Computed values

Formula & Space group & System & Method & Result \\
\hline
Co-Nb compound CoNb & Pm-3m, #221 & in the CoV lattice & DFT-PBEsol & density of states within about 0.2 eV of the Fermi energy 1.501 states/eV per atom; Fermi-surface average of v$_F$ 4.013 10⁵ m/s; max. atomic spin moment m$_s$ 0.000 μ_B \\
niobium lead arsenide (NbPbAs) & P4/nmm, #129 & - & LDA (VWN) & density of states within about 0.2 eV of the Fermi energy 0.524 states/eV per atom \\